Formula & Space group & Case & Theory & Remark & Result \\
\hline
silver hexafluorophosphate & R-3m & - & r2SCAN+rVV10 & - & n(Ag 4d) per atom summed over filled states 10; band center ε_4d − E_VBM of occupied Ag states -0.16 eV; n(P 3p) per atom summed over filled states 0.8; band center ε_3p − E_VBM of occupied P states -7.43 eV; n(F 2p) per atom summed over filled states 5.6; band center ε_2p − E_VBM of occupied F states -4.31 eV \\
arsenic replacing silicon at the interface of C54 TiSi2(010) on Si(001) & - & sheet concentration of 0.67×10¹⁴ atoms/cm² & r2SCAN & an idealized interface; this method failed its lab check & Δφ_Bn, doped minus clean interface 0.01 eV \\
B1 quicklime & - & O-site S & r2SCAN with HSE06 band edges & - & unpaired electron count at charge +1 1; unpaired electron count at charge 0 0.00 \\
vanadium disulfide & R-3m & - & r2SCAN+rVV10 & - & mean atoms-in-molecules (AIM) basin volume for V 8.6 Å³; mean atoms-in-molecules (AIM) basin volume for S 22.8 Å³ \\
Bi3 In1 S6 & Cmc21 & neutral Bi on the In site, 40-atom cell, chemical potentials of the pure elements & LDA & doubtful: it includes the strain energy of another functional's geometry & defect formation energy 1.24 eV \\
M-type gadolinium tantalate & C2/c & - & HSE06 & - & calculated energy band gap 5.66 eV \\
amorphous Ti0.56Ta0.44O2.22 & - & - & r2SCAN+rVV10 & a learned potential made the glass; this method failed its lab check; its conductivities tend to be low & harmonic (Allen-Feldman) thermal conductivity at 100 K 0.403 W/(m K); harmonic (Allen-Feldman) thermal conductivity at 150 K 0.577 W/(m K); harmonic (Allen-Feldman) thermal conductivity at 200 K 0.706 W/(m K); harmonic (Allen-Feldman) thermal conductivity at 250 K 0.800 W/(m K); harmonic (Allen-Feldman) thermal conductivity at 400 K 0.959 W/(m K); harmonic (Allen-Feldman) thermal conductivity at 500 K 1.01 W/(m K) \\
lithium diphosphate & C2/c & - & r2SCAN & - & n(P 3p) per atom summed over filled states 1.1; band center ε_3p − E_VBM of occupied P states -4.71 eV; n(O 2p) per atom summed over filled states 5.1; band center ε_2p − E_VBM of occupied O states -2.37 eV \\
Am1 Ce1 In6 & P4/mmm & - & r2SCAN & - & calculated energy band gap 0.00 eV \\
C1 Cl2 Lu2 & C2/m & - & SCAN+rVV10 & - & volume per atom 19.9 Å^3/atom \\
Ag5 Ca1 La4 & P4/mmm & - & r2SCAN & - & Re ε_r at 633 nm wavelength -3.7; optical dielectric constant (imaginary part, 633 nm) 11 \\
Re1 S1 Se5 W2 & Cm & - & mBEEF & - & near-Fermi-level density of states (DOS, window half-width ≈ 0.2 eV) 0.446 states/eV per atom \\